Calculated properties

Task: estimate the r²SCAN+U result for RbBiMnF₆ [P312].
Answer: energy above hull (E_hull) 90 meV/atom, density 4.30 g/cm³ and formation enthalpy with spin-orbit coupling -2.707 eV/atom

Task: estimate the r²SCAN result for RaCuCmO₂(BO₃) [P4bm].
Answer: energy above hull (E_hull) 0.0 meV/atom, atomization energy per atom 5.90 eV/atom, density 8.87 g/cm³, net magnetic moment 0.00 μB per formula unit and formation enthalpy with spin-orbit coupling -2.608 eV/atom